SevenNet-l3i5 (machine-learned potential) gives LaLuY2O6 (space group No. 121) a unit-cell volume (20 atoms) of 300.8 Å³ and a volume per atom of 15.04 Å³.

r2SCAN+D3(BJ)-ATM predicts that Mg2CdZnSe4 (space group No. 111) has a cell volume of 205.1 Å³ and a number of formula units Z of 1.

DFT-r2SCAN gives Sr3STe2 (space group No. 12) a volume of the conventional unit cell (Z = 2) of 408.8 Å³.

rSCAN predicts that KCdCl2Br (space group P4/mmm) has a conventional cell volume (5 atoms) of 148.2 Å³.

DFT-r2SCAN gives Mn3Co2Te (space group No. 63) a unit-cell volume (24 atoms) of 361.2 Å³ and a volume per atom of 15.05 Å³.

PBEsol+D3 predicts that CdHgSe2 (space group No. 8) has a cell volume of 434.5 Å³ and a number of atoms in the cell of 16.

DFT-PBEsol predicts that TiAgAl2 (space group P-6m2) has a unit cell volume of 64.18 Å³ and a number of atoms in the cell of 4.

DFT-r2SCAN predicts that MnFe3Al4 (space group P4/mmm) has a unit cell volume (Z = 1) of 104.4 Å³.

PET-OMat-S (machine-learned potential) gives manganese monosulfide (space group No. 36) (remark: doubtful) a cell volume of 180.7 Å³, a number of formula units Z of 4 and a volume per atom of 22.59 Å³.

SevenNet-l3i5 (machine-learned potential) gives Ge2Si3 (space group No. 12) a unit cell volume of 433.7 Å³ and a number of formula units Z of 4.

WC predicts that HfTi2C3 (space group No. 164) has a unit cell volume (Z = 1) of 64.78 Å³.

MACE-MPA-0 (machine-learned potential) gives Hf2TiRu (space group No. 123) a conventional cell volume (Z = 1) of 73.49 Å³ and a volume per atom of 18.37 Å³.

r2SCAN+U+rVV10 predicts that 1T-CrTe2 (space group P-3m1) has a conventional cell volume of 78.99 Å³ and a number of atoms in the cell of 3.

r2SCAN+D3(BJ)-ATM gives CAS2 (space group No. 147) a unit-cell volume of 165.3 Å³ and a number of formula units Z of 1.

DFT (LDA) predicts that niobium(IV) oxide (space group No. 42) has a cell volume V of 143.4 Å³, a number of atoms in the cell of 12 and a volume per atom of 11.95 Å³.

DFT-r2SCAN predicts that UCoAl (space group P-62m) has a unit cell volume of 151.0 Å³ and a number of atoms in the cell of 9.

r2SCAN+U predicts that PtCrTaO6 (space group No. 102) has a unit-cell volume (18 atoms) of 196.2 Å³.

BLYP predicts that ytterbium(II) telluride (space group No. 225) has a cell volume (8 atoms) of 270.3 Å³ and a volume per atom of 33.79 Å³.

DFT-r2SCAN predicts that CrNbN2 (space group No. 8) has a volume of the conventional unit cell of 79.17 Å³, a number of atoms in the cell of 8 and a volume per atom of 9.896 Å³.

MACE-MPA-0 (machine-learned potential) gives HfZrMo2N4 (space group No. 123) a volume of the conventional unit cell of 89.76 Å³, a number of formula units Z of 1 and a volume per atom of 11.22 Å³.

DFT-r2SCAN predicts that PbSc2Te4 (space group No. 12) has a volume of the conventional unit cell of 462.3 Å³ and a number of formula units Z of 2.

SevenNet-0+D3(BJ) (machine-learned potential) predicts that indium(II) telluride (space group No. 194) has a cell volume V of 284.7 Å³, a number of formula units Z of 4 and a volume per atom of 35.59 Å³.

DFT-r2SCAN predicts that ZrTi2Pd4P4 (space group Pm) has a conventional cell volume of 173.9 Å³, a number of atoms in the cell of 11 and a volume per atom of 15.81 Å³.

DFT-r2SCAN gives Cs2LiPO4 (space group No. 36) a unit-cell volume of 567.0 Å³, a number of atoms in the cell of 32 and a volume per atom of 17.72 Å³.